Calculated properties

| Formula | Symmetry | Case | Functional | Minimum optical phonon frequency ω_min at the Γ point (imaginary modes negative) [cm-1] |
|---|---|---|---|---|
| In4GaP2Sb3 | R3m | +2% biaxial strain in the (0001) plane | SevenNet-l3i5+D3(BJ) (machine-learned potential) | 21.71 |